AlIn2GaO4F4 (Cm, monoclinic) by HISS+SOC => maximum phonon frequency at Γ (simulation cell) 776.2 1/cm
CaMg3H4N4 (P2, monoclinic) by r²SCAN => maximum phonon frequency at Γ (simulation cell) 3282 1/cm
Ni2Co3RuSi4 (Fmm2, orthorhombic) by SevenNet-0 (machine-learned potential) => maximum phonon frequency at Γ (simulation cell) 459.9 1/cm, total energy with respect to the P2/m-ordered phase 4.734 meV per atom
NaAlP2Se3S3 (P1, triclinic) by r2SCAN+D3(BJ) => maximum phonon frequency at Γ (simulation cell) 550.0 1/cm, ΔH_mix relative to NaAlP2Se6 (C2) and NaAlP2S6 (C2) 6.031 meV per atom
SbSeS (Cm) by HSE06+D3(BJ) => maximum phonon frequency at Γ (simulation cell) 393.9 1/cm
KLi2AsS4 (I-42m) by HSE06 => maximum phonon frequency at Γ (simulation cell) 425.5 1/cm